[r2SCAN with spin–orbit coupling] tetragonal Cd2SnSiAs4 [I-4], p-type carriers (remark: The undoped crystal's own electrons and holes change the coefficient by 10 μV/K or more up to 10¹⁸ per cm³ at 600 K and up to 10¹⁹ at 900 K, and the second set's often at heavier doping and lower temperature too. Those values hang on the gap, and on giving electrons and holes the same relaxation time. r2SCAN usually makes a gap too narrow. HSE06 gives these bands a gap of 0.89 eV): maximum power factor divided by relaxation time at room temperature with a Seebeck coefficient magnitude of at least 100 μV/K = 9.6 ×10¹⁰ W/(m K² s)
[r2SCAN with spin–orbit coupling] cubic IrPTe [P213], n-type conduction (remark: The undoped crystal's own electrons and holes change the coefficient by 10 μV/K or more up to 10¹⁸ per cm³ at 900 K, and the second set's often at heavier doping and lower temperature too. Those values hang on the gap, and on giving electrons and holes the same relaxation time. r2SCAN usually makes a gap too narrow. HSE06 gives these bands a gap of 1.45 eV): maximum power factor divided by relaxation time at 600 K with a Seebeck coefficient magnitude of at least 100 μV/K = 8.6 ×10¹⁰ W/(m K² s)
[r2SCAN with spin–orbit coupling] tetragonal Ag2HgGeTe4 [I-4], n-type conduction (remark: The undoped crystal's own electrons and holes change the coefficient by 10 μV/K or more up to 10¹⁸ per cm³ at 300 K, up to 10¹⁹ at 600 K and up to 10²⁰ at 900 K, and the second set's often at heavier doping and lower temperature too. Those values hang on the gap, and on giving electrons and holes the same relaxation time. r2SCAN usually makes a gap too narrow. HSE06 gives these bands a gap of 0.33 eV): maximum power factor divided by relaxation time at 600 K with a Seebeck coefficient magnitude of at least 100 μV/K = 12 ×10¹⁰ W/(m K² s)
[r2SCAN with spin–orbit coupling] cubic Ca4P6N12S [I-43m], p-type carriers: peak τ-scaled power factor σS²/τ at room temperature = 16 ×10¹⁰ W/(m K² s), peak τ-scaled power factor σS²/τ at 600 K = 29 ×10¹⁰ W/(m K² s), peak τ-scaled power factor σS²/τ at 900 K = 34 ×10¹⁰ W/(m K² s)
[r2SCAN with spin–orbit coupling] GaAlSbAs [R3m], holes (remark: The undoped crystal's own electrons and holes change the coefficient by 10 μV/K or more up to 10¹⁹ per cm³ at 300 K, up to 10¹⁹ at 600 K and up to 10²⁰ at 900 K, and the second set's often at heavier doping and lower temperature too. Those values, of which some even have their sign reversed, hang on the gap, and on giving electrons and holes the same relaxation time. r2SCAN usually makes a gap too narrow. HSE06 gives these bands a gap of 0.04 eV): maximum power factor divided by relaxation time at room temperature with a Seebeck coefficient magnitude of at least 100 μV/K = 3.3 ×10¹⁰ W/(m K² s), maximum power factor divided by relaxation time at 600 K with a Seebeck coefficient magnitude of at least 100 μV/K = 12 ×10¹⁰ W/(m K² s), maximum power factor divided by relaxation time at 900 K with a Seebeck coefficient magnitude of at least 100 μV/K = 28 ×10¹⁰ W/(m K² s)
[r2SCAN with spin–orbit coupling] BaSnSi3O9 [P-6c2], electrons: peak τ-scaled power factor σS²/τ at room temperature = 3.0 ×10¹⁰ W/(m K² s), peak τ-scaled power factor σS²/τ at 600 K = 8.0 ×10¹⁰ W/(m K² s), peak τ-scaled power factor σS²/τ at 900 K = 15 ×10¹⁰ W/(m K² s)
[r2SCAN with spin–orbit coupling] orthorhombic Rb2Pt(CN)4 [Imma], n-type conduction: peak τ-scaled power factor σS²/τ at room temperature = 8.0 ×10¹⁰ W/(m K² s), peak τ-scaled power factor σS²/τ at 600 K = 19 ×10¹⁰ W/(m K² s), peak τ-scaled power factor σS²/τ at 900 K = 26 ×10¹⁰ W/(m K² s)
[r2SCAN with spin–orbit coupling] RbH2PO4·H2O [P21/c], electrons: peak τ-scaled power factor σS²/τ at 600 K = 8.2 ×10¹⁰ W/(m K² s), peak τ-scaled power factor σS²/τ at 900 K = 15 ×10¹⁰ W/(m K² s)
[r2SCAN with spin–orbit coupling] cubic Be4TeO7 [F-43m], n-type conduction: peak τ-scaled power factor σS²/τ at room temperature = 2.4 ×10¹⁰ W/(m K² s), peak τ-scaled power factor σS²/τ at 600 K = 6.7 ×10¹⁰ W/(m K² s), peak τ-scaled power factor σS²/τ at 900 K = 12 ×10¹⁰ W/(m K² s)
[r2SCAN with spin–orbit coupling] orthorhombic BaBiO2Cl [Cmcm], n-type conduction: peak τ-scaled power factor σS²/τ at room temperature = 12 ×10¹⁰ W/(m K² s), peak τ-scaled power factor σS²/τ at 600 K = 24 ×10¹⁰ W/(m K² s), peak τ-scaled power factor σS²/τ at 900 K = 32 ×10¹⁰ W/(m K² s)
[HSE06 with spin–orbit coupling] tetragonal Na2PtH4 [I4/mmm], p-type carriers: peak τ-scaled power factor σS²/τ at room temperature = 14 ×10¹⁰ W/(m K² s), peak τ-scaled power factor σS²/τ at 600 K = 21 ×10¹⁰ W/(m K² s), peak τ-scaled power factor σS²/τ at 900 K = 20 ×10¹⁰ W/(m K² s)
[HSE06 with spin–orbit coupling] orthorhombic MgSeO4 [Pnma], p-type carriers: peak τ-scaled power factor σS²/τ at room temperature = 12 ×10¹⁰ W/(m K² s), peak τ-scaled power factor σS²/τ at 600 K = 20 ×10¹⁰ W/(m K² s)